Within r2SCAN meta-GGA, La$_2$RuAu [P2/m, No. 10] is found to have a hyperbolic bandwidth of 0.00 eV and a mean imaginary part of the interband dielectric function from 800 to 2500 nm of 27.
Within r2SCAN meta-GGA, VCo$_6$Ga [P4/mmm, No. 123] is found to have a hyperbolic bandwidth of 0.00 eV and a mean imaginary part of the interband dielectric function from 800 to 2500 nm of 54.
La$_3$AuZn$_2$ [P4/mmm, No. 123] was studied in r2SCAN meta-GGA, where its hyperbolic bandwidth equals 0.00 eV and its mean imaginary part of the interband dielectric function from 800 to 2500 nm equals 37.
La5Ru2Au [I4/mcm] was studied in r2SCAN meta-GGA, where its hyperbolic bandwidth equals 0.00 eV and its mean imaginary part of the interband dielectric function from 800 to 2500 nm equals 52.
YMg$_3$Al$_8$ [P3m1, No. 156] was studied in r2SCAN meta-GGA, where its hyperbolic bandwidth equals 0.00 eV and its mean imaginary part of the interband dielectric function from 800 to 2500 nm equals 91.
Nb$_3$Rh$_3$Pt$_2$ [Pmmm, No. 47] was studied in r2SCAN meta-GGA, where its hyperbolic bandwidth equals 0.00 eV and its mean imaginary part of the interband dielectric function from 800 to 2500 nm equals 50.
Within r2SCAN meta-GGA, Mg3Ni [Pnma] is found to have a hyperbolic bandwidth of 0.00 eV and a mean imaginary part of the interband dielectric function from 800 to 2500 nm of 50.
La4Ag3Au [Pm] was studied in r2SCAN meta-GGA, where its hyperbolic bandwidth equals 0.00 eV and its mean imaginary part of the interband dielectric function from 800 to 2500 nm equals 44.
Sc$_3$PdSe [Cmcm, No. 63] was studied in r2SCAN meta-GGA, where its hyperbolic bandwidth equals 0.00 eV and its mean imaginary part of the interband dielectric function from 800 to 2500 nm equals 29.
SrAu$_2$Ga$_2$Sn [P-3m1, No. 164] was studied in r2SCAN meta-GGA, where its hyperbolic bandwidth equals 0.00 eV and its mean imaginary part of the interband dielectric function from 800 to 2500 nm equals 37.
Within r2SCAN meta-GGA, ZnGa$_4$ [P-42$_1$c, No. 114] is found to have a hyperbolic bandwidth of 0.00 eV and a mean imaginary part of the interband dielectric function from 800 to 2500 nm of 103.
Within r2SCAN meta-GGA, Cu5Sb [Cmmm] is found to have a hyperbolic bandwidth of 0.00 eV and a mean imaginary part of the interband dielectric function from 800 to 2500 nm of 22.
Within r2SCAN meta-GGA, Ca$_2$Ru$_3$Ir$_2$B$_4$ [Fmmm, No. 69] is found to have a hyperbolic bandwidth of 0.00 eV and a mean imaginary part of the interband dielectric function from 800 to 2500 nm of 37.
Pd6GaSb2 [P-62m] was studied in r2SCAN meta-GGA, where its hyperbolic bandwidth equals 0.00 eV and its mean imaginary part of the interband dielectric function from 800 to 2500 nm equals 34.
Within r2SCAN meta-GGA, YScPdAu [Amm2] is found to have a hyperbolic bandwidth of 0.00 eV and a mean imaginary part of the interband dielectric function from 800 to 2500 nm of 39.
Within r2SCAN meta-GGA, YbPtGa [Pnma, No. 62] is found to have a hyperbolic bandwidth of 0.00 eV and a mean imaginary part of the interband dielectric function from 800 to 2500 nm of 49.
LaCo2Zn [R-3m] was studied in r2SCAN meta-GGA, where its hyperbolic bandwidth equals 0.00 eV and its mean imaginary part of the interband dielectric function from 800 to 2500 nm equals 36.
YRhZnGe$_2$ [I-4m2, No. 119] was studied in r2SCAN meta-GGA, where its hyperbolic bandwidth equals 0.00 eV and its mean imaginary part of the interband dielectric function from 800 to 2500 nm equals 29.
Within r2SCAN meta-GGA, Sc$_2$PtAlS [P4/nmm, No. 129] is found to have a hyperbolic bandwidth of 0.09 eV and a mean imaginary part of the interband dielectric function from 800 to 2500 nm of 26.
Zr9Nb4O3 [P63/mmc] was studied in r2SCAN meta-GGA, where its hyperbolic bandwidth equals 0.00 eV and its mean imaginary part of the interband dielectric function from 800 to 2500 nm equals 49.
Within r2SCAN meta-GGA, La$_2$Mg$_4$RhAu [Amm2, No. 38] is found to have a hyperbolic bandwidth of 0.00 eV and a mean imaginary part of the interband dielectric function from 800 to 2500 nm of 35.
MgHfNb$_2$N$_4$ [P2/m, No. 10] was studied in r2SCAN meta-GGA, where its hyperbolic bandwidth equals 0.65 eV and its mean imaginary part of the interband dielectric function from 800 to 2500 nm equals 17.
Within r2SCAN meta-GGA, La$_2$Pd$_4$Pt$_2$Si [I4/mmm, No. 139] is found to have a hyperbolic bandwidth of 0.00 eV and a mean imaginary part of the interband dielectric function from 800 to 2500 nm of 40.
Sr2ZnGa [P4/mmm] was studied in r2SCAN meta-GGA, where its hyperbolic bandwidth equals 0.00 eV and its mean imaginary part of the interband dielectric function from 800 to 2500 nm equals 31.